Simulation summary

compound, space group, system, method, remark, result
Sr4Pd3P, "Pmm2, #25", -, DFT (r2SCAN), -, permittivity at 633 nm (ε1) 1.7; permittivity at 633 nm (ε2) 9.8
ZrPd3Si2, P6/mmm, -, DFT (PBEsol), -, lowest optical phonon at the zone centre (negative if imaginary) -37.78 cm⁻¹
triple perovskite barium cobalt tantalate, -, -, r2SCAN+U, -, "rms displacement at 298 K (O, c) 0.083 Å; rms displacement at 298 K (O, perpendicular to c) 0.083 Å"
CaAg2AlS4, "I-42m, #121", -, DFT (r2SCAN), -, width of hyperbolic range 0.00 eV; mean interband ε2 from 800 to 2500 nm 3.5
V4AlSiC2, "P-6m2, #187", -, DFT (r2SCAN), -, volume 11.5 Å³ per atom
NbWC, "P4/nmm, #129", -, PET-MAD-S 1.6 (machine-learned potential), -, lowest optical phonon at the zone centre (negative if imaginary) 107.0 cm⁻¹
MgPb4Te2S2Se, C2/m, -, hybrid DFT (HSE06), -, volume 28.5 Å³ per atom
SrCr2(P2O7)2, "P-1, #2", -, r2SCAN+U, -, energy above hull 0.0 meV/atom; density 3.58 g/cm³
LaNi, Pnma, -, DFT (r2SCAN), -, unscreened plasma energy of free electrons 3.13 eV; least unscreened plasma energy over polarisations 2.60 eV; lowest plasmon 10.10 eV; plasmonic quality −ε1/ε2 at 633 nm 0.09; sunlight absorbed by an opaque piece 40 %; daylight through a 10 nm film 20 %
Ge3P4, P-43m, -, DFT (r2SCAN), -, vibrational free energy (50 K) 44 meV/atom; vibrational free energy (100 K) 42 meV/atom; vibrational free energy (200 K) 29 meV/atom; vibrational free energy (298 K) 6 meV/atom; vibrational free energy (600 K) -105 meV/atom; vibrational free energy (1000 K) -309 meV/atom
hexagonal lanthanum sesquioxide, -, "migration of the S_O–v_O pair, neutral", DFT (r2SCAN), only the highest hops were relaxed with spin polarisation, top of the highest hop in which the guest moves 2.82 eV
KNbOBr2Cl2, "C2, #5", -, r2SCAN+rVV10, -, electron mass within layers 1.6 m_e; electron density of states mass 4.3 m_e; effective density of conduction states at 300 K 2.3e+20 per cm³; distance to the next conduction band 0.58 eV; hole mass 1.8 m_e; hole mass within layers 1.4 m_e